Simulation summary

According to HSE06, a Br(S) center in tetragonal Ga2BiS4 (space group P4/nnc) has a transition level above valence band (+1/-1) of 2.31 eV and a transition level below conduction band (+1/-1) of 0.98 eV.
At the r²SCAN level, a (111) slab of orthorhombic Sn3In2Pr3 (space group Cmcm) shows a surface energy of 0.85 J/m2.
At the r²SCAN level, hexagonal Ga3CuLa3Ge2 (space group P-62m) shows a field gradient Vzz (La) of 7.06 ×10²¹ V/m², a field gradient's asymmetry (La) of 0.33, a quadrupole coupling size (La) of 35.2 MHz, a highest NQR line (La) of 7.45 MHz, a field gradient Vzz (Cu) of -1.62 ×10²¹ V/m² and a field gradient's asymmetry (Cu) of 0.00.
According to r²SCAN, monoclinic yttrium calcium oxoborate (space group Cm) has a largest shear thickness coupling k2 of 6.9 %, a largest clamped film e31f of 0.71 C/m² and a largest harvesting figure of 5.3 GPa.
At the r²SCAN+rVV10 with HSE06 band edges level, a H(i) center in molybdic oxide-II (space group P2_1/m) (remark: further charges may be stable) shows a zero phonon line (hole capture at charge 0) of 2.30 eV, a relaxation energy (hole capture at charge 0) of 0.48 eV, an emission peak if radiative (hole capture at charge 0) of 1.82 eV and an emission width at 300 K (hole capture at charge 0) of 0.49 eV.
At the r²SCAN level, monoclinic VCr2S4 (space group Cm) (at 600 K) shows a lattice thermal conductivity of 5.4 W/(m K), an isotopically pure lattice thermal conductivity of 5.4 W/(m K), a lattice thermal conductivity in 100 nm grains of 3.9 W/(m K), a lattice thermal diffusivity of 2.2 mm²/s, an isochoric heat capacity of 2.42 MJ/(m³ K) and a heat capacity weighted anharmonic linewidth percent of frequency of 1.8.
According to SOGGA, trigonal ZnMg5S2Te4 (space group P3m1) has a hole mass (harmonic mean over directions) of 0.459 m_e, a shear modulus (Hill average) of 13.62 GPa, a Young's modulus (Hill average) of 37.02 GPa, an elastic constant C11 of 67.13 GPa and an elastic constant C12 of 33.13 GPa.
According to PBEsol, CN (space group F-43m) has a density of states within about 0.2 eV of the Fermi level of 0.548 states/eV per atom, a mean Fermi velocity of 6.500 10⁵ m/s and an energy relative to the Pnnm structure of 1895 meV/atom.
At the r²SCAN level, wurtzite boron monoarsenide (space group P6_3mc) (at 600 K) shows a lattice thermal conductivity (a) of 360 W/(m K), a lattice thermal conductivity (b) of 360 W/(m K) and a lattice thermal conductivity (c) of 290 W/(m K).
At the HSE06 level, Bi vacancy in BiMgVO5 (space group P21/c) (remark: further charges may be stable) shows a transition level above valence band (+2/+1) of 1.05 eV, a transition level below conduction band (+2/+1) of 3.35 eV, a transition level above valence band (+1/0) of 1.33 eV, a transition level below conduction band (+1/0) of 3.06 eV, a transition level above valence band (0/-1) of 1.61 eV and a transition level below conduction band (0/-1) of 2.79 eV.
At the r²SCAN+rVV10 level, monoclinic Pt2Ba6HI3 (space group C2/m) shows a states at Fermi level with spin-orbit coupling of 0.60 per eV per atom.
According to r²SCAN, tetragonal ZnPd3Sr2Ge4 (space group P-4m2) has a permittivity at 633 nm (ε1) of -8.8 and a permittivity at 633 nm (ε2) of 11.
According to r²SCAN, tetragonal B4CO4 (space group I-4) has a theoretical band gap of 6.12 eV.
According to r²SCAN, tetragonal Al5FeY (space group P4/mmm) has a Curie Weiss temperature of -401 K and a magnon bandwidth of 404 meV.
At the r²SCAN level, monoclinic InPd8Sb2 (space group C2/m) shows a colour CIELAB (L*) of 81, a colour CIELAB (a*) of 0.00, a colour CIELAB (b*) of 4 and a colour CIELAB (C*) of 4.
At the r²SCAN+rVV10 level, rhombohedral GaScTl2Cl6 (space group R-3) shows a mean Bader charge (Tl) of 0.78 e, a mean Bader charge (Sc) of 2.00 e, a mean Bader charge (Ga) of 0.77 e and a mean Bader charge (Cl) of -0.72 e.
At the r²SCAN level, tetragonal OsFeY (space group P4_122) shows a bulk modulus of 146 GPa.
At the r²SCAN level, tetragonal Rh5FeSc2B2 (space group P4/mbm) shows a bulk modulus of 213 GPa.
According to r²SCAN+rVV10 with HSE06 band edges, 1L-WSSe/1L-PtTeS (remark: unreliable, as it has next to no gap; this method failed a lab check: barrier for holes) has a hole barrier from the lower sheet into the upper of -1.03 eV.
According to r²SCAN+rVV10, orthorhombic In3Se (space group Imm2) has a reflectance (450 nm) of 62 %, a reflectance (550 nm) of 56 %, a reflectance (633 nm) of 56 % and a reflectance (650 nm) of 56 %.
At the r²SCAN level, a TiZn3/InGaP2(001) Schottky junction shows an interface energy of 0.36 J/m².
At the HSE06 level, a C(O) center (site 2 of 2) in monoclinic Ta2BaNaO6 (space group C2/m) (1 in 18) shows a density of states within about 0.4 eV of the Fermi level of 0.113 states/eV per atom.
According to r²SCAN, tetragonal IrNiTa4 (space group I422) has a formation energy of -0.38 eV/atom.
According to HSE06 + spin-orbit coupling, holes in tetragonal InMg2AgSe4 (space group I-42m) has a highest power factor over relaxation time (300 K) of 11 ×10¹⁰ W/(m K² s), a highest power factor over relaxation time (600 K) of 33 ×10¹⁰ W/(m K² s) and a highest power factor over relaxation time (900 K) of 49 ×10¹⁰ W/(m K² s).
According to r²SCAN, Cu2Al6O5(BO3)4 (space group Cm) has a bulk modulus of 134 GPa.
According to PBEsol+SOC, BaFeO2H (space group P4/mmm) has a density of states within about 0.2 eV of the Fermi level of 0.422 states/eV per atom, a largest spin moment on one atom of 2.504 μB and a largest orbital moment on one atom, in size of 0.034 μB.
At the r²SCAN+rVV10 level, Mg2ZnTe3 (space group Cc) shows an elastic constant (C44) of 14.4 GPa, an elastic constant (C55) of 13.8 GPa, an elastic constant (C66) of 18.1 GPa, an elastic constant (C15) of 6.3 GPa, an elastic constant (C25) of -5.6 GPa and an elastic constant (C35) of -0.1 GPa.
At the r²SCAN level, K2PaF7 (space group C2/c) shows an elastic constant (C46) of -1.0 GPa.
According to r²SCAN, rhombohedral AlTlNAs (space group R3m) has a lowest optical phonon at the zone centre (negative if imaginary) of 21.57 cm⁻¹.
At the r²SCAN level, tetragonal ZnRh4Si2 (space group P4/mmm) shows an elastic constant (C11) of 360 GPa, an elastic constant (C12) of 174 GPa, an elastic constant (C13) of 144 GPa, an elastic constant (C33) of 414 GPa, an elastic constant (C44) of 78.5 GPa and an elastic constant (C66) of 128 GPa.
According to QSGW with the vertex, rock-salt rubidium chloride (on the r2SCAN+rVV10 structure) has a theoretical band gap of 8.65 eV. Experiment gives it a band gap of 8.2 eV (rocksalt, 80 K, direct, Γ15(3/2)-Γ1 interband threshold, optical absorption).
At the r²SCAN+rVV10 level, triclinic C9H13CuN4S4 (space group P-1) shows an electron mass (at 6° from b) of 6.6 m_e and an electron mass (at 12° from [101]) of 27 m_e.